Computed values

Calculations on zinc silicate phase IV with DFT (r2SCAN) yield a net magnetic moment of 0.0 μB per atom.
With r2SCAN+U, we obtain for Ba2CrTaO6 in P63/mmc an electron density of states mass of 4.0 m_e, an effective density of conduction states at 300 K of 2e+20 per cm³, a distance to the next conduction band of its spin of 0.00 eV, a hole mass of 7.8 m_e, a hole density of states mass of 14 m_e and an effective density of valence states at 300 K of 1.4e+21 per cm³.
With DFT (r2SCAN), we obtain for Sc3CoC4 on top of AlN(000-1) an interface energy of 1.87 J/m².
Calculations on Na2AuSb in Cmcm with r2SCAN+rVV10 yield a bulk over shear modulus of 1.85, a longitudinal sound speed of 2.93 km/s, a transverse sound speed of 1.64 km/s, a mean sound speed of 1.83 km/s, a Debye temperature of 186 K and a minimum lattice thermal conductivity of 0.40 W/(m K).
Calculations on AlNiFeTi in F-43m, cubic with DFT (r2SCAN) yield a shear modulus of 99.3 GPa, a Young's modulus of 248 GPa, a Poisson ratio of 0.25, a density of 6.29 g/cm³, a hydrostatic bulk modulus of 166 GPa and a universal anisotropy index of 0.25.
Calculations on zinc silicon arsenide (ZnSiAs2) in R3m, rhombohedral (biaxially strained by +2% in the (11-20) plane) with HSE12 yield a volume of 23 Å³ per atom.
With r2SCAN with HSE06 band edges, we obtain for V_{O} in SnTiCa2Si2O10 in P-1, triclinic (2i site at (0.27, 0.39, 0.6), under the growth conditions most favorable for the defect) (remark: further charges may be stable) a formation energy with Fermi level at valence band top (charge +2) of -4.69 eV, a formation energy with Fermi level at valence band top (charge +1) of -0.73 eV and a formation energy with Fermi level at valence band top (charge 0) of 2.51 eV.
Calculations on ordered Sn3.5Si2.5C in R3m, rhombohedral with PET-OMAD-S (machine-learned potential) yield a shear modulus (Hill average) of 24.41 GPa, a Young's modulus (Hill average) of 65.26 GPa, an elastic constant C11 of 97.84 GPa, an elastic constant C12 of 44.12 GPa, an elastic constant C13 of 48.41 GPa and an elastic constant C33 of 127.2 GPa.
Calculations on PdHf4C3 in R-3m, rhombohedral with DFT (r2SCAN) yield a states at the Fermi level per eV per atom of its element (Hf 5d) of 0.43, a states at the Fermi level per eV per atom of its element (Pd 4d) of 0.26 and a states at the Fermi level per eV per atom of its element (C 2p) of 0.081.
Calculations on Mo6ScS8 in P1, triclinic with DFT (r2SCAN) yield a states at the Fermi level of 0.51 per eV per atom.
With DFT (r2SCAN), we obtain for Yb3AgO6 in P-1 a formation energy of -2.6 eV per atom.
With r2SCAN+rVV10 with HSE06 band edges, we obtain for KZnF3(100) contacted by Rh(100) (remark: this method failed a lab check: a barrier's change between two metals on one substrate) an electron barrier of 3.18 eV and a hole barrier of 3.20 eV.